DFT results

Q: What does TASK give for ordered In0.5Al0.5N [#156] (under uniaxial strain of -1.6% in the [1-100] direction)?
A: The calculated direct band gap is 1.835 eV.
When In0.5Al0.5N (alloy, wurtzite, P63mc) is measured, the optical gap is 2.56 eV (film, sputtered on sapphire, degenerate n-type 10^20-10^21 cm-3, Burstein-Moss shifted).